Computed values

## BaCu<sub>2</sub>F<sub>7</sub> (No. 15), at T = 300 K
r2SCAN results
remark: metallic, and in good metals electrons carry most of the heat; the lattice part leaves out scattering by electrons, so may be too high
lattice thermal conductivity: 1.9 W/(m K)
isotopically pure lattice thermal conductivity: 1.9 W/(m K)
lattice thermal conductivity in 100 nm grains: 1.6 W/(m K)
lattice thermal diffusivity: 0.68 mm²/s
isochoric heat capacity: 2.83 MJ/(m³ K)
heat capacity weighted anharmonic linewidth percent of frequency: 4.7

## BaAg<sub>2</sub>Bi<sub>2</sub> (No. 129)
r2SCAN+rVV10 results
permittivity at 633 nm (ε1): 7.2
permittivity at 633 nm (ε2): 15

## PrAsO<sub>4</sub> (No. 88)
r2SCAN results
highest phonon frequency: 889 cm-1
highest longitudinal phonon frequency at gamma: 889 cm-1
mean phonon frequency: 385 cm-1
Debye temperature of the mean phonon frequency: 739 K
widest phonon gap: 242 cm-1
zero point energy: 71.6 meV/atom

## TlDyTe<sub>2</sub> (No. 166), mobile electrons
r2SCAN with spin–orbit coupling results
remark: The undoped crystal's own electrons and holes change the coefficient by 10 μV/K or more up to 10¹⁸ per cm³ at 600 K and up to 10¹⁹ at 900 K, and the second set's often at heavier doping and lower temperature too. Those values hang on the gap, and on giving electrons and holes the same relaxation time. r2SCAN usually makes a gap too narrow. In the DFT code and without spin-orbit coupling, HSE06 gives these bands a gap of 0.95 eV
Seebeck coefficient at 300 K (doping 1e+18 per cm³): -621 μV/K
Seebeck coefficient at 300 K (doping 1e+19 per cm³): -423 μV/K
Seebeck coefficient at 300 K (doping 1e+20 per cm³): -228 μV/K
Seebeck coefficient at 300 K (doping 1e+21 per cm³): -59 μV/K

## A15 V<sub>3</sub>Al
LDA results
remark: doubtful
volume: 13.0 Å³/atom

## L12 FeNi<sub>3</sub>(110) slab, terminated by 2 Ni over FeNi
r2SCAN results
work function: 4.31 eV

## CH<sub>2</sub>BPS (No. 156)
r2SCAN+rVV10 results
net moment: 0.00 μB/atom

## InSbS<sub>4</sub> (No. 10), valence-band holes
HSE06 with spin–orbit coupling results
Seebeck coefficient at 900 K (doping 1e+18 per cm³): 642 μV/K
Seebeck coefficient at 900 K (doping 1e+19 per cm³): 515 μV/K
Seebeck coefficient at 900 K (doping 1e+20 per cm³): 322 μV/K
Seebeck coefficient at 900 K (doping 1e+21 per cm³): 164 μV/K